Simulation summary

When electron transport in rhombohedral GaAlAsP (space group R3m, No. 160) is calculated with HSE06 + SOC, the maximum S²σ/τ at 300 K for abs(S) ≥ 100 μV/K is 13 ×10¹⁰ W/(m K² s) and the maximum S²σ/τ at 600 K for abs(S) ≥ 100 μV/K is 48 ×10¹⁰ W/(m K² s).
We ran HSE06 + SOC on holes in Li2PtF6 (space group P42/mnm) (remark: The holes are so heavy that they may hop rather than move in bands, which the calculation assumes) and found that its largest ratio of power factor to scattering time at 300 K is 3.3 ×10¹⁰ W/(m K² s), its largest ratio of power factor to scattering time at 600 K is 2.0 ×10¹⁰ W/(m K² s) and its largest ratio of power factor to scattering time at 900 K is 1.4 ×10¹⁰ W/(m K² s).